First-principles data

Hg3MgSTe3 in #160
functional: r2SCAN meta-GGA
cell volume V (hexagonal axes): 784.3 Å³
number of formula units Z: 3

CdBe2Se3 in #36
functional: r2SCAN meta-GGA
cell volume V (Z = 4): 489.1 Å³

wurtzite-derived ZnSiN2
functional: DFT (PBEsol)
cell volume V: 164.1 Å³
number of formula units Z: 4
volume per atom: 10.25 Å³

MgHgO2 in R-3m
functional: DFT (PBEsol)
cell volume V (hexagonal axes): 159.5 Å³
number of formula units Z: 3